Calculated properties

When orthorhombic Ir2Si(100) covered by tetragonal Sn(100) is calculated with r2SCAN+rVV10, the work of separation is 3.28 J/m², the shortest distance across is 2.60 Å and the contact potential is -0.56 eV.
We ran DFT-HSE06 on an aluminum-site vacancy (VAl) in theta-aluminum oxide (remark: v_Al(-3) may not be converged) and found that its transition level above valence band (-2/-3) is 2.40 eV and its transition level below conduction band (-2/-3) is 4.16 eV.
When C22H34I6N2Pd2 in P-1 is calculated with r2SCAN+rVV10, the field gradient Vzz (N) is -2.05 ×10²¹ V/m², the field gradient's asymmetry (N) is 0.12, the quadrupole coupling size (N) is 1.02 MHz and the highest NQR line (N) is 0.791 MHz.
We ran DFT-r2SCAN on BaCa2Pt intermetallic in Cmcm and found that its interband ε2 (0.5 eV) is 47, its interband ε2 (0.75 eV) is 37, its interband ε2 (1 eV) is 29, its interband ε2 (1.25 eV) is 23, its interband ε2 (1.5 eV) is 16 and its interband ε2 (2 eV) is 9.0.
When PbAl2SiO6 in C2/c is calculated with DFT-HSE06, the computed band gap is 5.24 eV.
We ran r2SCAN with HSE06 band edges on N on O's site in high-temperature clinoenstatite (MgSiO3) in C2/c (site 8f at 0.15 0.47 0.88) and found that its emission width at 300 K (electron capture at charge 0) is 0.85 eV.
We ran r2SCAN+rVV10 on 1L-PtSe2 supported on HfTe2 and found that its unrelaxed work of separation is 0.250 J/m², its spacing is 3.532 Å, its work function of the contact is 4.880 eV and its change of vacuum level on adding the sheet is 0.048 eV.
When C2H12F6N2O6P2U2 in P-1 is calculated with r2SCAN+rVV10, the mean Bader basin volume (F) is 14.1 Å³.
We ran r2SCAN + spin-orbit coupling on electrons in CdS in R3m and found that its Seebeck coefficient at 600 K (doping 1e+18 per cm³) is -353 μV/K, its Seebeck coefficient at 600 K (doping 1e+19 per cm³) is -170 μV/K and its Seebeck coefficient at 600 K (doping 1e+20 per cm³) is -53 μV/K.
We ran DFT-r2SCAN on La2Cu3InAl4 intermetallic in P-4m2 and found that its quadrupole coupling size (In) is 185 MHz and its highest NQR line (In) is 30.8 MHz.
We ran SCAN on LiAgSe (lithium silver selenide) in Cmme and found that its volume is 21.4 Å³/atom.
Measurements on undoped HgIn2S4 (spinel, Fd-3m) find a band gap of 2.0 eV. When a neutral indium-site vacancy (VIn) in mercury indium sulfide (HgIn2S4) in I41/amd (supercell of 28 atoms) is calculated with PBEsol+D3(BJ) (remark: doubtful: the moment doesn't fit the electron count, so bands are partly filled on this k-mesh), the computed widest gap near the Fermi level is 0.268 eV and the computed gap between filled and empty levels is 0.000 eV.
When Cs2NaNbI6 (cesium sodium niobium iodide) in Fm-3m is calculated with r2SCAN+rVV10, the formation energy is -1.24 eV/atom.
When InAl5As3P3 in P3m1 (-2.25% [11-20] uniaxial strain) is calculated with DFT-PBEsol, the computed smallest direct gap is 1.024 eV.
We ran DFT-r2SCAN on Zr2FeRu5B2 (zirconium iron ruthenium boride) in P4/mbm and found that its field gradient Vzz (B) is 0.13 ×10²¹ V/m², its field gradient's asymmetry (B) is 0.01, its quadrupole coupling size (B) is 0.128 MHz and its highest NQR line (B) is 0.064 MHz.
When MgSnSiO5 in C2/c is calculated with DFT-r2SCAN, the hydrostatic bulk modulus is 91.5 GPa.